DFT results

* Zr2CN (space group Fmmm, No. 69): PET-OMat-S (machine-learned potential) unit cell volume (Z = 16) 806.9 Å³, volume per atom 12.61 Å³
* CdTlFCl2 (space group P21/m, No. 11): rev-vdW-DF2 unit cell volume (Z = 2) 251.5 Å³, volume per atom 25.15 Å³